First-principles data

According to r²SCAN, Cu<sub>8</sub>In<sub>2</sub>SnPbSb<sub>4</sub> [Cmmm] has a volumetric mass density of 8.144 g/cc, an average distance from each atom to its closest neighbor of 2.675 Å, an a-axis lattice constant of 8.059 Å, a unit cell dimension b of 10.98 Å, a c-axis lattice parameter of 7.145 Å and a ⟨d<sub>NN</sub>⟩ (Cu site, 6-fold coordination) of 2.711 Å.
According to r2SCAN+rVV10 shifted to the HSE06 gap, K<sub>3</sub>NaTe<sub>2</sub> [Ibam] has a refractive index n along [100] at λ = 589 nm of 2.14, an index of refraction for b-polarized light (589 nm) of 2.16 and a n (E ∥ c, λ = 589 nm) of 2.14.